Computed values

- 1T-HfS₂ in P3̄m1, ultrathin sheet, 2-layer-thick film: PET-OMAD-S+D3(BJ) (machine-learned potential) cleavage energy 0.69 J/m^2